Simulation summary

Q: What does TM give for AuC₂Hf₄Hg (P6̄m2)?
A: The E_f is -0.7 eV/atom.

Task: estimate the DFT-r2SCAN result for austinite AsCaHO₅Zn.
Answer: E_f -2.0 eV/atom